Computed values

* 2H-SnS2 (P-3m1): rev-vdW-DF2 net spin moment 0.00 Bohr magnetons per atom
* YSBr (Pnma): DFT (r2SCAN) net spin moment 0.00 Bohr magnetons per atom
* Pd3Sb (palladium antimonide) (Cmcm): DFT (PBEsol) net spin moment 0.00 Bohr magnetons per atom
* CaZnSb2 (calcium zinc antimonide) (P2_1/m): r²SCAN+rVV10 net spin moment 0.00 Bohr magnetons per atom
* L10 MnGa: AM05 net spin moment 1.25 Bohr magnetons per atom
* Ba3Ir2O9 (barium iridium oxide) (R-3m): DFT (PBE) net spin moment 0.00 Bohr magnetons per atom
* intermetallic HfIrBe (P-62m): DFT (r2SCAN) net spin moment 0.00 Bohr magnetons per atom
* FeCu3Sb2 (iron copper antimonide) (I-42d): DFT (r2SCAN) net spin moment 0.00 Bohr magnetons per atom
* RbTlNi4S4 (rubidium thallium nickel sulfide) (P4/mmm): r²SCAN+rVV10 (remark: the magnetic order is undecided) net spin moment 0.51 Bohr magnetons per atom
* Li2GeIrO6 (Pnn2): DFT (r2SCAN) net spin moment 0.00 Bohr magnetons per atom
* intermetallic MgPtCd2 (Fm-3m): DFT (r2SCAN) net spin moment 0.00 Bohr magnetons per atom
* Cd2P2Se6 (R-3): vdW-DF3-opt2 net spin moment 0.00 Bohr magnetons per atom
* Cs2(NO3)Cl (Cm): DFT (r2SCAN) net spin moment 0.00 Bohr magnetons per atom
* RbGaSbH (P3m1): hybrid DFT (HSE06) net spin moment 0.00 Bohr magnetons per atom
* Sb2Te3 (Cmcm): rev-vdW-DF2 net spin moment 0.00 Bohr magnetons per atom
* NaMnZnGe2 (P4/nmm): DFT (r2SCAN) net spin moment 0.00 Bohr magnetons per atom
* InSbO4 (P2_1/c): DFT (PBE) net spin moment 0.00 Bohr magnetons per atom
* MnRuAl (P4mm): DFT (r2SCAN) net spin moment 0.02 Bohr magnetons per atom
* Na2Ta4W5H11 (sodium tantalum tungsten hydride) (I-4m2): DFT (r2SCAN) net spin moment 0.00 Bohr magnetons per atom
* CaB2N2H10 (C2): r²SCAN+rVV10 net spin moment 0.00 Bohr magnetons per atom
* Sc2InC (scandium indium carbide) (P6_3/mmc): DFT (r2SCAN) net spin moment 0.00 Bohr magnetons per atom
* AgS (silver sulfide) (P-6m2): DFT (r2SCAN) net spin moment 0.00 Bohr magnetons per atom
* CsCuMoSe4 (cesium copper molybdenum selenide) (I-4): DFT (r2SCAN) net spin moment 0.00 Bohr magnetons per atom
* ZrTa4H5 (zirconium tantalum hydride) (Cccm): DFT (r2SCAN) net spin moment 0.00 Bohr magnetons per atom